Calculations on sodium cadmium arsenide (NaCdAs) [#62] with r²SCAN+SOC (remark: The undoped crystal's own electrons and holes change the coefficient by 10 μV/K or more up to 10¹⁹ per cm³ at 300 K, up to 10¹⁹ at 600 K and up to 10²⁰ at 900 K, and the second set's often at heavier doping and lower temperature too. Those values, of which some even have their sign reversed, hang on the gap, and on giving electrons and holes the same relaxation time. r2SCAN can close a real gap. HSE06 gives these bands a gap of 0.14 eV) yield a thermopower S (undoped, T = 900 K) of -83 μV K⁻¹.

With r²SCAN+SOC, we obtain for ScSeS [C2/m] (remark: The undoped crystal's own electrons and holes change the coefficient by 10 μV/K or more up to 10¹⁹ per cm³ at 600 K and up to 10²⁰ at 900 K, and the second set's often at heavier doping and lower temperature too. Those values hang on the gap, and on giving electrons and holes the same relaxation time. r2SCAN usually makes a gap too narrow. HSE06 gives these bands a gap of 0.89 eV) a thermopower S (undoped, T = 300 K) of 11 μV K⁻¹, a thermopower S (undoped, T = 600 K) of -2 μV K⁻¹ and a thermopower S (undoped, T = 900 K) of 0 μV K⁻¹.

Calculations on C₅H₅N₂NaO₄ [#2] with r²SCAN+SOC yield an undoped thermopower at 900 K with ∇T along the direction of best electrical conduction of 40 μV K⁻¹, a zero-doping Seebeck coefficient at 900 K in the second most conductive principal direction of 1096 μV K⁻¹ and a Seebeck coefficient S of the undoped material at 900 K along the principal axis of lowest conductivity of 692 μV K⁻¹.

With r²SCAN+SOC, we obtain for Ba2CaGa2P4 [C2/m] (remark: The undoped crystal's own electrons and holes change the coefficient by 10 μV/K or more up to 10¹⁹ per cm³ at 600 K and up to 10²⁰ at 900 K, and the second set's often at heavier doping and lower temperature too. Those values, of which some even have their sign reversed, hang on the gap, and on giving electrons and holes the same relaxation time. r2SCAN usually makes a gap too narrow. HSE06 gives these bands a gap of 0.86 eV) a thermopower S (undoped, T = 300 K) of -287 μV K⁻¹, a thermopower S (undoped, T = 600 K) of -187 μV K⁻¹ and a thermopower S (undoped, T = 900 K) of -147 μV K⁻¹.